Computed values

Within r2SCAN, Ca2RhSn2 in C2/m is found to have a calculated band-gap energy of 0.00 eV.
tetragonal V3Nb5 in P4/mmm (using the V3Mo5 cell parameters) was studied in r2SCAN, where its calculated band-gap energy equals 0.00 eV.
Sc2In3AlN6 in P3m1 was studied in GW (G0W0@r2SCAN), where its calculated band-gap energy equals 2.13 eV.
rhombohedral RbYTlInI6 in R3 was studied in MS-PBEl, where its calculated band-gap energy equals 3.08 eV.
Within HSE06, monoclinic Cs3K2AgSb2 in C2/m is found to have a calculated band-gap energy of 1.53 eV.
Within PBEsol, tetragonal Zr2PtPd3Si4 in P-4m2 is found to have a calculated band-gap energy of 0.00 eV.
Within HSE06, monoclinic CuTiTeO6 in C2/c is found to have a calculated band-gap energy of 3.47 eV.
monoclinic Cs3GeTe3 in C2/c was studied in r2SCAN+rVV10, where its calculated band-gap energy equals 1.45 eV.